First-principles data

DFT (r2SCAN) run on Ba3LaAlGeO8 (Pc) finished: calculated energy gap = 4.63 eV